Computed values

| Formula | Symmetry | Functional | Energy above the hull (EAH) [meV per atom] | E$_{coh}$ [eV atom⁻¹] | Electronic DOS g(E$_{F}$) [per eV per atom] | Bare electronic specific heat coefficient γ [mJ/(mol K²)] | Density ρ [g/cm^3] | Formation enthalpy with spin-orbit coupling [eV atom⁻¹] |
|---|---|---|---|---|---|---|---|---|
| Mg$_{4}$Pt$_{15}$Sb | P4/mmm, No. 123 | r2SCAN | 16 | 5.28 | 0.76 | 36.0 | 16.93 | -0.517 |